Calculated properties

scheelite-type EuMoO<sub>4</sub>, at 300 K | r2SCAN meta-GGA | median heat-carrier MFP: 17 nm | median group velocity of heat-carrying phonons: 2.4 km/s | thermal-conductivity-weighted median phonon lifetime: 6.2 ps
HfO<sub>4</sub>V in P2/c, monoclinic, at 300 K | r2SCAN+U | median heat-carrier MFP: 38 nm | median group velocity of heat-carrying phonons: 3.4 km/s | thermal-conductivity-weighted median phonon lifetime: 11 ps
Au2Ga2Se3S in C2, at 300 K | r2SCAN meta-GGA | median heat-carrier MFP: 32 nm | median group velocity of heat-carrying phonons: 1.5 km/s | thermal-conductivity-weighted median phonon lifetime: 18 ps
B<sub>2</sub>O<sub>5</sub>SrZn in C2, monoclinic, at 300 K | r2SCAN meta-GGA | median heat-carrier MFP: 25 nm | median group velocity of heat-carrying phonons: 3.0 km/s | thermal-conductivity-weighted median phonon lifetime: 7.3 ps
HgCd3O4 in Pmn21, at 300 K | r2SCAN meta-GGA | median heat-carrier MFP: 4.4 nm | median group velocity of heat-carrying phonons: 1.3 km/s | thermal-conductivity-weighted median phonon lifetime: 3.4 ps
Ca<sub>2</sub>Fe<sub>2</sub>O<sub>5</sub> in Pnma, orthorhombic, at 600 K | r2SCAN+U | median heat-carrier MFP: 10 nm | median group velocity of heat-carrying phonons: 3.5 km/s | thermal-conductivity-weighted median phonon lifetime: 3.0 ps
BiCa<sub>2</sub>MnO<sub>6</sub> in Cmc2<sub>1</sub>, orthorhombic, at 300 K | r2SCAN+U | median heat-carrier MFP: 22 nm | median group velocity of heat-carrying phonons: 2.5 km/s | thermal-conductivity-weighted median phonon lifetime: 8.2 ps
BaCuO<sub>2</sub> in Cmcm, orthorhombic, at 300 K | r2SCAN meta-GGA | median heat-carrier MFP: 6.8 nm | median group velocity of heat-carrying phonons: 2.6 km/s | thermal-conductivity-weighted median phonon lifetime: 2.4 ps
Y4N2Se2S in C2/m, at 600 K | r2SCAN meta-GGA | median heat-carrier MFP: 16 nm | median group velocity of heat-carrying phonons: 2.7 km/s | thermal-conductivity-weighted median phonon lifetime: 5.4 ps
CuPt-ordered InAs<sub>0.5</sub>P<sub>0.5</sub>, at 300 K | r2SCAN+rVV10 | median heat-carrier MFP: 640 nm | median group velocity of heat-carrying phonons: 2.3 km/s | thermal-conductivity-weighted median phonon lifetime: 300 ps
AgMgSb in F-43m, cubic, at 300 K | r2SCAN+rVV10 | median heat-carrier MFP: 25 nm | median group velocity of heat-carrying phonons: 2.3 km/s | thermal-conductivity-weighted median phonon lifetime: 12 ps
RbCr3S5 in C2/m, at 300 K | r2SCAN meta-GGA | median heat-carrier MFP: 23 nm | median group velocity of heat-carrying phonons: 2.7 km/s | thermal-conductivity-weighted median phonon lifetime: 9.0 ps
SSe<sub>2</sub>Sr<sub>6</sub>Te<sub>3</sub> in C2/m, monoclinic, at 300 K | r2SCAN+rVV10 | median heat-carrier MFP: 36 nm | median group velocity of heat-carrying phonons: 2.0 km/s | thermal-conductivity-weighted median phonon lifetime: 16 ps
Ca<sub>2</sub>P<sub>2</sub>S<sub>6</sub> in P2<sub>1</sub>/c, monoclinic, at 600 K | r2SCAN meta-GGA | median heat-carrier MFP: 7.4 nm | median group velocity of heat-carrying phonons: 2.7 km/s | thermal-conductivity-weighted median phonon lifetime: 2.6 ps
ThSnI6 in P-31c, at 300 K | r2SCAN+rVV10 | median heat-carrier MFP: 5.4 nm | median group velocity of heat-carrying phonons: 0.99 km/s | thermal-conductivity-weighted median phonon lifetime: 6.3 ps
CaV(CO3)2 in R-3, at 300 K | r2SCAN+U | median heat-carrier MFP: 23 nm | median group velocity of heat-carrying phonons: 3.5 km/s | thermal-conductivity-weighted median phonon lifetime: 5.2 ps